Simulation summary

1. Ti4O3F9 in C2, #5: r2SCAN+U shifted to the HSE06 gap refractive index at 589 nm (at 17° from c) 1.17, refractive index at 589 nm (along b) 1.73, refractive index at 589 nm (at 36° from a) 1.81
2. LaSe2 in P4/nmm, electrons: r2SCAN+SOC (remark: The undoped crystal's own electrons and holes change the coefficient by 10 μV/K or more up to 10²¹ per cm³ at 300 K, up to 10²¹ at 600 K and up to 10²¹ at 900 K, and the second set's often at heavier doping and lower temperature too. Those values, of which some even have their sign reversed, hang on the overlap, and on giving electrons and holes the same relaxation time. r2SCAN can close a real gap) Seebeck coefficient at 300 K (doping 1e+21 per cm³) 2 μV/K
3. MgLi6O4 in P42/nmc, #137: HSE06 theoretical least direct gap 6.32 eV, theoretical band gap with spin-orbit coupling 6.31 eV
4. Al2Ca3P4 in C2/c, #15, Ca monovacancy, site (0.12, 0.37, 0.97), multiplicity 8, Wyckoff letter f: r2SCAN with HSE06 band edges transition level above valence band (-1/-2) 0.16 eV, transition level below conduction band (-1/-2) 1.77 eV
5. TiRbBr3 in P-1, #2: r2SCAN+U+rVV10 electron mass (at 12° from [011]) 7.7 m_e, electron mass (at 4° from [01−1]) 9.6 m_e, electron mass (at 12° from the normal to the bc plane) 35 m_e
6. Ni2Ge/AlGaAs2(001) metal-semiconductor junction: r2SCAN with HSE06 band edges (remark: this method failed a lab check: a barrier's change between two contacts on one III–V crystal; this method failed a lab check: a barrier's change between two nitrides or other such compounds on Si or Ge) electron barrier 0.90 eV, hole barrier 0.84 eV
7. Nb2SnO6 in C2/c, #15: PBEsol theoretical smallest direct gap 1.840 eV
8. (100)-oriented AlCs3P2 surface in P21/c, #14, top layer Cs, then Cs and Cs, from the bulk band edges: r2SCAN+rVV10 surface ionization energy 1.85 eV
9. MgCuO2 in Pmma, #51: r2SCAN+U net moment 0.00 μB/atom
10. Y2Pt9Ga in P4/mmm: r2SCAN (remark: metallic, and in good metals electrons carry most of the heat) bulk over shear modulus 2.93, longitudinal sound speed 4.16 km/s, transverse sound speed 2.01 km/s, mean sound speed 2.26 km/s, Debye temperature 265 K, minimum lattice thermal conductivity 0.70 W/(m K)
11. Pd3LaSe4 in Pm-3n, #223: r2SCAN colour CIELAB (L*) 70, colour CIELAB (a*) -1, colour CIELAB (b*) 5, colour CIELAB (C*) 5
12. NaCrP2O7 in P21/c: r2SCAN+U elastic constant (C11) 174 GPa, elastic constant (C12) 48.8 GPa, elastic constant (C13) 57.2 GPa, elastic constant (C22) 118 GPa, elastic constant (C23) 65.6 GPa, elastic constant (C33) 175 GPa
13. In2NiLa6 in P-62m, #189: r2SCAN electrons per atom (filled shells, In 5s) 1.2, band centre from the Fermi level (filled shells, In 5s) -5.23 eV, electrons per atom (filled shells, In 5p) 2.1, band centre from the Fermi level (filled shells, In 5p) -1.24 eV
14. Ga8ZnMg2 in P4/mmm, #123: r2SCAN shear modulus 13.2 GPa, Young's modulus 36.8 GPa, Poisson ratio 0.40, density 5.66 g/cm³, hydrostatic bulk modulus 59.6 GPa, universal anisotropy index 1.6
15. Sc6SbO12 in R-3, #148: r2SCAN (remark: the magnetic order is undecided) largest atomic moment 0.11 μB, magnetisation 0.05 T, size of the spin polarisation at Fermi level 93 %, lead of parallel spins over the best other order 3 meV per magnetic atom
16. low-temperature monoclinic BiBaO3 in P21/c, #14, free holes: r2SCAN+SOC (remark: The undoped crystal's own electrons and holes change the coefficient by 10 μV/K or more up to 10¹⁸ per cm³ at 300 K, up to 10²⁰ at 600 K and up to 10²⁰ at 900 K, and the second set's often at heavier doping and lower temperature too. Those values, of which some even have their sign reversed, hang on the gap, and on giving electrons and holes the same relaxation time. r2SCAN usually makes a gap too narrow. HSE06 gives these bands a gap of 0.60 eV) Seebeck coefficient at 600 K (doping 1e+18 per cm³) -42 μV/K, Seebeck coefficient at 600 K (doping 1e+19 per cm³) 122 μV/K, Seebeck coefficient at 600 K (doping 1e+20 per cm³) 292 μV/K, Seebeck coefficient at 600 K (doping 1e+21 per cm³) 110 μV/K
17. Rb2Te5 in C2/m, #12: PBEsol energy of formation -0.52 eV/atom
18. Ir(001)/CaZrO3(001) (orthorhombic perovskite type) interface: r2SCAN+rVV10 spacing 2.02 Å
19. corundum (Al2O3), complex of a La-on-Al substitution and a Zn-on-Al substitution: r2SCAN binding energy (positive if they attract) (La_Al(+1) + Zn_Al(0) → La_Al–Zn_Al(+1)) 0.38 eV, binding energy (positive if they attract) (La_Al(0) + Zn_Al(0) → La_Al–Zn_Al(0)) 0.45 eV, binding energy (positive if they attract) (La_Al(0) + Zn_Al(-1) → La_Al–Zn_Al(-1)) 0.13 eV
20. HfPuK2Te4 in P2/m, #10: r2SCAN+rVV10 electrons per atom (filled shells, K 3p) 6.0, band centre from the Fermi level (filled shells, K 3p) -15.30 eV, electrons per atom (filled shells, Pu 6d) 2.1, electrons per atom (filled shells, Pu 5f) 5.6, band centre from the Fermi level (filled shells, Pu 5f) -0.87 eV, electrons per atom (filled shells, Hf 5d) 2.7
21. Si3As4 in P-43m, #215: r2SCAN+SOC valence spin splitting 5 meV, conduction spin splitting 0.00 meV
22. Ga3Pt4MnCa2 in P-4m2, #115: r2SCAN (remark: metallic, and in good metals electrons carry most of the heat) bulk over shear modulus 3.15, longitudinal sound speed 4.05 km/s, transverse sound speed 1.91 km/s, mean sound speed 2.15 km/s, Debye temperature 242 K, minimum lattice thermal conductivity 0.62 W/(m K)
23. Ru3MoP2 in Pmc21, #26: r2SCAN mean Bader basin volume (Mo) 13.1 Å³, mean Bader basin volume (Ru) 14.0 Å³, mean Bader basin volume (P) 12.2 Å³
24. ullmannite-type IrBiSe, free holes: HSE06+SOC Seebeck coefficient at 900 K (doping 1e+18 per cm³) 546 μV/K, Seebeck coefficient at 900 K (doping 1e+19 per cm³) 465 μV/K, Seebeck coefficient at 900 K (doping 1e+20 per cm³) 272 μV/K, Seebeck coefficient at 900 K (doping 1e+21 per cm³) 101 μV/K
25. GaMg3La4 in R-3m, #166: HSE06 lowest optical phonon at the zone centre (negative if imaginary) 63.53 cm⁻¹
26. MgPo in F-43m: HSE06+D3 energy of formation -0.68 eV/atom
27. Al2ZnAu4Sc in R-3m, #166: r2SCAN unscreened plasma energy of free electrons 5.94 eV, lowest plasmon 12.47 eV, plasmonic quality −ε1/ε2 at 633 nm 0.63, sunlight absorbed by an opaque piece 29 %, daylight through a 10 nm film 27 %, width of hyperbolic range 0.00 eV
28. ZnFe2W in Fm-3m, #225: r2SCAN (remark: metallic, and in good metals electrons carry most of the heat) bulk over shear modulus 1.80, longitudinal sound speed 5.22 km/s, transverse sound speed 2.95 km/s, mean sound speed 3.28 km/s, Debye temperature 416 K, minimum lattice thermal conductivity 1.1 W/(m K)
29. C10H4Cl2N4Se4 in P21/c, #14, in the unit cell of C10H4Cl2N4S4: LDA mean electron mass 0.79 m_e
30. La2Pd5Sb3 in Cmc21: r2SCAN nearest neighbours (Pd–Sb) 2.62 Å, nearest neighbours (La–Pd) 3.06 Å, nearest neighbours (La–Sb) 3.22 Å
31. Hf2Sr3O7 in Ccce, #68: r2SCAN energy above hull 11 meV/atom, cohesive energy 6.69 eV/atom, density 6.96 g/cm³, formation energy with spin-orbit coupling -3.526 eV/atom
32. Ga6Au5Ca3 in Pmmn, #59: r2SCAN electrons per atom (filled shells, Au 5d) 9.6, band centre from the Fermi level (filled shells, Au 5d) -5.23 eV, electrons per atom (filled shells, Ga 4s) 1.4, band centre from the Fermi level (filled shells, Ga 4s) -6.46 eV, electrons per atom (filled shells, Ga 4p) 2.5, band centre from the Fermi level (filled shells, Ga 4p) -3.30 eV